According to r²SCAN+U+rVV10, (VO)2(SeO3)2·5H2O (C2/c) has an O 2p PDOS per atom integrated over occupied states of 4.9 and a normalized first moment of the occupied O 2p projected density of states about the VBM of -4.19 eV.
According to r²SCAN+rVV10, Al3(PO4)2F3·7H2O (P-1) has an Al 3p PDOS per atom integrated over occupied states of 0.7, a normalized first moment of the occupied Al 3p projected density of states about the VBM of -5.14 eV, a H 1s PDOS per atom integrated over occupied states of 0.4, a normalized first moment of the occupied H 1s projected density of states about the VBM of -7.01 eV, a P 3p PDOS per atom integrated over occupied states of 1.1 and a normalized first moment of the occupied P 3p projected density of states about the VBM of -4.98 eV.
At the r²SCAN+rVV10 level, CaSbS2F (No. 129) shows a F 2p PDOS per atom integrated over occupied states of 5.8 and a normalized first moment of the occupied F 2p projected density of states about the VBM of -5.89 eV.
According to r²SCAN+rVV10, 1T-CrSe2 has a Cr 3d PDOS per atom integrated over occupied states of 4.8, a band center ε_3d − EF of occupied Cr states of -1.99 eV, a Se 4p PDOS per atom integrated over occupied states of 4.4 and a band center ε_4p − EF of occupied Se states of -2.67 eV.
At the DFT (r2SCAN) level, ScHfRhPt (F-43m) shows a Sc 3d PDOS per atom integrated over occupied states of 1.8, a band center ε_3d − EF of occupied Sc states of -3.08 eV, a Hf 5d PDOS per atom integrated over occupied states of 2.9, a band center ε_5d − EF of occupied Hf states of -3.31 eV, a Rh 4d PDOS per atom integrated over occupied states of 8.4 and a band center ε_4d − EF of occupied Rh states of -2.98 eV.
According to DFT (r2SCAN), Yb2InGe2 (No. 127) has an Yb 5d PDOS per atom integrated over occupied states of 1.9, a band center ε_5d − EF of occupied Yb states of -3.40 eV, an Yb 4f PDOS per atom integrated over occupied states of 13.7, a band center ε_4f − EF of occupied Yb states of -0.31 eV, an In 5s PDOS per atom integrated over occupied states of 0.9 and a band center ε_5s − EF of occupied In states of -5.78 eV.
According to r²SCAN+rVV10, C11H14O4 (No. 4) has a C 2p PDOS per atom integrated over occupied states of 2.8, a normalized first moment of the occupied C 2p projected density of states about the VBM of -4.65 eV, a H 1s PDOS per atom integrated over occupied states of 0.6, a normalized first moment of the occupied H 1s projected density of states about the VBM of -5.49 eV, an O 2p PDOS per atom integrated over occupied states of 4.7 and a normalized first moment of the occupied O 2p projected density of states about the VBM of -3.87 eV.
According to DFT (r2SCAN), La2ZnZrO6 (R-3) has a Zr 4d PDOS per atom integrated over occupied states of 1.8, a normalized first moment of the occupied Zr 4d projected density of states about the VBM of -3.07 eV, an O 2p PDOS per atom integrated over occupied states of 4.9 and a normalized first moment of the occupied O 2p projected density of states about the VBM of -2.11 eV.
According to DFT (r2SCAN), Pt2As2O7 (No. 227) has an O 2p PDOS per atom integrated over occupied states of 4.8 and a normalized first moment of the occupied O 2p projected density of states about the VBM of -4.76 eV.
At the DFT (r2SCAN) level, Co2RhSe6 (No. 12) shows a Co 3d PDOS per atom integrated over occupied states of 7.8, a band center ε_3d − EF of occupied Co states of -2.13 eV, a Rh 4d PDOS per atom integrated over occupied states of 8.0, a band center ε_4d − EF of occupied Rh states of -3.46 eV, a Se 4p PDOS per atom integrated over occupied states of 4.3 and a band center ε_4p − EF of occupied Se states of -4.22 eV.
According to DFT (r2SCAN), ZrAgInGa (No. 47) has an In 5p PDOS per atom integrated over occupied states of 2.2, a band center ε_5p − EF of occupied In states of -3.39 eV, a Ga 4s PDOS per atom integrated over occupied states of 1.2, a band center ε_4s − EF of occupied Ga states of -6.33 eV, a Ga 4p PDOS per atom integrated over occupied states of 2.3 and a band center ε_4p − EF of occupied Ga states of -2.94 eV.
According to r²SCAN+rVV10, RbInPaCl6 (No. 163) has a Pa 5f PDOS per atom integrated over occupied states of 1.8, a normalized first moment of the occupied Pa 5f projected density of states about the VBM of -1.58 eV, a Cl 3p PDOS per atom integrated over occupied states of 5.4 and a normalized first moment of the occupied Cl 3p projected density of states about the VBM of -4.10 eV.
At the DFT (r2SCAN) level, BiSc6Se5 (No. 12) shows a Se 4p PDOS per atom integrated over occupied states of 4.7 and a band center ε_4p − EF of occupied Se states of -5.22 eV.
According to DFT (r2SCAN), BaAg2GaAl (No. 44) has a Ba 5p PDOS per atom integrated over occupied states of 6.0, a band center ε_5p − EF of occupied Ba states of -13.64 eV, an Ag 4d PDOS per atom integrated over occupied states of 9.8, a band center ε_4d − EF of occupied Ag states of -5.02 eV, a Ga 4s PDOS per atom integrated over occupied states of 1.3 and a band center ε_4s − EF of occupied Ga states of -6.32 eV.
According to r²SCAN+U+rVV10, NbVCl6 (No. 162) has a Nb 4d PDOS per atom integrated over occupied states of 3.6, a V 3d PDOS per atom integrated over occupied states of 3.6, a normalized first moment of the occupied V 3d projected density of states about the VBM of -1.65 eV, a Cl 3p PDOS per atom integrated over occupied states of 5.3 and a normalized first moment of the occupied Cl 3p projected density of states about the VBM of -4.13 eV.
According to DFT (r2SCAN), AgRhAsO6 (No. 163) has an As 4p PDOS per atom integrated over occupied states of 1.1, a band center ε_4p − EF of occupied As states of -6.19 eV, an O 2p PDOS per atom integrated over occupied states of 4.8 and a band center ε_2p − EF of occupied O states of -3.67 eV.
At the DFT (r2SCAN) level, Mn2ZrSe4 (No. 91) shows a Mn 3d PDOS per atom integrated over occupied states of 5.3, a normalized first moment of the occupied Mn 3d projected density of states about the VBM of -3.08 eV, a Zr 4d PDOS per atom integrated over occupied states of 2.6, a Se 4p PDOS per atom integrated over occupied states of 4.9 and a normalized first moment of the occupied Se 4p projected density of states about the VBM of -2.99 eV.
According to r²SCAN+U, Cs2BiCu3F12 (No. 166) has a Cs 5p PDOS per atom integrated over occupied states of 6.0, a normalized first moment of the occupied Cs 5p projected density of states about the VBM of -6.37 eV, a Bi 6s PDOS per atom integrated over occupied states of 1.5, a normalized first moment of the occupied Bi 6s projected density of states about the VBM of -8.14 eV, a Bi 6p PDOS per atom integrated over occupied states of 0.9 and a normalized first moment of the occupied Bi 6p projected density of states about the VBM of -4.98 eV.
According to DFT (r2SCAN), Ba2CuSn3 (Fmmm) has a Sn 5p PDOS per atom integrated over occupied states of 3.4 and a band center ε_5p − EF of occupied Sn states of -2.08 eV.
According to DFT (r2SCAN), BaB4O7 (No. 62) has a Ba 5p PDOS per atom integrated over occupied states of 5.9, a normalized first moment of the occupied Ba 5p projected density of states about the VBM of -10.01 eV, a B 2p PDOS per atom integrated over occupied states of 1.1, a normalized first moment of the occupied B 2p projected density of states about the VBM of -6.01 eV, an O 2p PDOS per atom integrated over occupied states of 5.0 and a normalized first moment of the occupied O 2p projected density of states about the VBM of -3.45 eV.
According to DFT (r2SCAN), Ti2Ru5B4 (Pbam) has a Ti 3d PDOS per atom integrated over occupied states of 2.7, a band center ε_3d − EF of occupied Ti states of -2.81 eV, a Ru 4d PDOS per atom integrated over occupied states of 7.2, a band center ε_4d − EF of occupied Ru states of -3.80 eV, a B 2p PDOS per atom integrated over occupied states of 2.4 and a band center ε_2p − EF of occupied B states of -5.17 eV.
According to r²SCAN+rVV10, C8H11ClCuN2O3S (P-1) has a N 2p PDOS per atom integrated over occupied states of 3.7, a normalized first moment of the occupied N 2p projected density of states about the VBM of -5.56 eV, a H 1s PDOS per atom integrated over occupied states of 0.7, a normalized first moment of the occupied H 1s projected density of states about the VBM of -6.01 eV, a Cu 3d PDOS per atom integrated over occupied states of 9.3 and a normalized first moment of the occupied Cu 3d projected density of states about the VBM of -2.09 eV.
At the DFT (r2SCAN) level, TiRhGe (No. 62) shows a Ti 3d PDOS per atom integrated over occupied states of 2.8, a band center ε_3d − EF of occupied Ti states of -1.88 eV, a Rh 4d PDOS per atom integrated over occupied states of 8.3, a band center ε_4d − EF of occupied Rh states of -3.15 eV, a Ge 4s PDOS per atom integrated over occupied states of 1.4 and a band center ε_4s − EF of occupied Ge states of -9.65 eV.
According to DFT (r2SCAN), V2RhPt (No. 123) has a V 3d PDOS per atom integrated over occupied states of 3.8, a band center ε_3d − EF of occupied V states of -1.84 eV, a Rh 4d PDOS per atom integrated over occupied states of 8.3, a band center ε_4d − EF of occupied Rh states of -3.10 eV, a Pt 5d PDOS per atom integrated over occupied states of 8.8 and a band center ε_5d − EF of occupied Pt states of -4.32 eV.